First-principles data

When BiInCl4 in C2/c is calculated with r²SCAN shifted to the HSE06 gap with spin–orbit coupling, the theoretical blueshift of the absorption onset from the bandgap is 0.18 eV, the photon energy at which the direct absorption coefficient reaches 10 μm⁻¹ is 3.03 eV, the coefficient of direct absorption for 589 nm light is 0.00 per μm and the ideal PCE at 0.5 μm absorber thickness (direct transitions only) is 11.3 %. When the (010) surface of Te2Se4 in P-1 is calculated with r²SCAN+rVV10, the surface energy σ is 0.19 J/m2. When Bi2 Ir1 Sc6 in P-62m is calculated with DFT (r2SCAN), the mean net atomic charge of Sc from Bader analysis is 1.35 e, the mean net atomic charge of Ir from Bader analysis is -3.88 e and the mean net atomic charge of Bi from Bader analysis is -2.11 e. When Rh2 Sc1 Zn1 in Fm-3m is calculated with DFT (r2SCAN), the theoretical bandgap energy is 0.00 eV. We ran r²SCANh on Al4 As1 Bi1 P1 Sb1 in Pm and found that its theoretical direct gap E_g,dir is 1.144 eV. We ran r²SCAN+U+rVV10 on Hg3MnBr8 in R-3m and found that its net magnetization is 0.00 Bohr magnetons per atom. When Hg1 S4 Te2 Zn5 in R3 is calculated with DFT (PBEsol) (remark: doubtful), the ε(0) is 11.9. We ran PBEsol+DMFT on Pd3 Sb4 in C2/m (at 7.5 GPa) and found that its highest long-lived on-site d-electron moment in the paramagnetic (PM) phase is 0.017 Bohr magnetons, its largest unscreened (instantaneous) d-shell local moment is 0.718 Bohr magnetons and its mass enhancement factor is 1.011. We ran DFT (r2SCAN) on a vacancy of Hf next to interstitial H in monoclinic HfO2 in P21/c (remark: v_Hf(-4) may not be converged) and found that its E_bind (V_Hf[4-] + H_i[+] -> (V_Hf–H_i)[3-], positive if bound) is 2.57 eV. We ran r²SCAN+rVV10 with HSE06 band edges on the Sc4C3(110)/AlSb(110) heterointerface and found that its valence band step from AlSb to Sc4C3 is 0.696 eV and its conduction band step from AlSb to Sc4C3 is 0.111 eV. When F6 Li1 Rb2 Rh1 in R-3m is calculated with DFT (r2SCAN), the density of states effective mass for electrons is 17 mₑ, the electron effective density of states (Nc) at 300 K is 1.7e+21 cm^-3, the energy of the next conduction band above the lowest one is 0.03 eV, the hole effective mass is 43 mₑ, the DOS effective mass m*_DOS (holes) is 35 mₑ and the valence-band effective DOS at 300 K is 5.1e+21 cm^-3. We ran DFT (r2SCAN) on a (100) slab of ordered SrZr0.5Ti0.5O3 in I4/m (5.6 Å thin film) and found that its surface electron affinity χ is 1.62 eV. We ran DFT (r2SCAN) on Nb1 O5 V1 in Pnma and found that its average Bader volume of Nb is 9.0 Å³, its average Bader volume of V is 7.8 Å³ and its average Bader volume of O is 17.3 Å³. When Al4 Co3 in R-3m is calculated with DFT (r2SCAN), the bulk modulus K is 135 GPa. We ran r²SCAN+rVV10, for the best-conducting or the mean polarisation on Pt1 Te3 in Ia-3d (remark: above a zero of ε1 at 6.91 eV that is too damped to count) and found that its lowest plasmon energy (best-conducting or mean polarization) is 18.51 eV. When Cr2 Hf1 S6 Tl3 in C2/m is calculated with DFT (r2SCAN), the density of states at the Fermi energy including spin-orbit interaction is 0.22 per eV per atom. We ran r²SCAN and r²SCAN+rVV10 on As1 S3 Y1 in Ama2 (remark: signs depend on the cell's orientation) and found that its Pockels coefficient r42 is 7.14 pm/V, its Pockels coefficient r23 is 7.02 pm/V, its Pockels coefficient r33 is 6.71 pm/V, its Pockels coefficient r51 is 0.59 pm/V and its Pockels coefficient r13 is 0.49 pm/V. When alpha-manganese tetrafluoride is calculated with r²SCAN+U, the average electron effective mass is 12.00 mₑ. We ran r²SCAN+rVV10 on Cl6 K1 Tb1 Tl2 in P21/c and found that its mean net atomic charge of K from Bader analysis is 0.86 e, its mean net atomic charge of Tl from Bader analysis is 0.76 e, its mean net atomic charge of Tb from Bader analysis is 2.13 e and its mean net atomic charge of Cl from Bader analysis is -0.75 e. When Ag1 Mg8 Pt2 in C2/m is calculated with DFT (r2SCAN), the free-carrier plasma frequency is 5.44 eV, the root-mean-square Fermi velocity is 8.29 ×10⁵ m/s, the ρλ is 14.5 ×10⁻¹⁶ Ω m², the smallest intraband plasma frequency is 4.64 eV, the maximum Drude plasma frequency is 5.82 eV and the electrical resistivity times electron mean free path (ρ·λ) for transport along the best axis is 12.9 ×10⁻¹⁶ Ω m². When Na3SbTe3 in P213 is calculated with DFT (r2SCAN), the bulk modulus K is 16 GPa. We ran r²SCAN+U on Ca3 Co1 O6 Sc1 in R-3c and found that its first-order pressure coefficient of the electronic gap is 5.0 meV/GPa, its theoretical band-gap deformation potential dE_g/d ln V is -0.70 eV, its theoretical hydrostatic deformation potential of the lowest direct gap (dE/d ln V) is -1.06 eV and its incompressibility K is 141 GPa. We ran r²SCAN+rVV10 on amorphous Ga43Ge30Zn27 oxide (remark: a learned potential made the glass) and found that its κ_min (Cahill-Pohl, 300 K) is 0.96 W m⁻¹ K⁻¹, its high-T Cahill-Watson-Pohl minimum thermal conductivity is 1.1 W m⁻¹ K⁻¹, its v_L is 5.05 km/s and its transverse sound velocity is 2.61 km/s. We ran hybrid DFT (HSE06) on C17H15N3S2 in P-1 and found that its theoretical smallest direct gap is 3.77 eV and its theoretical band gap including spin-orbit coupling is 3.77 eV.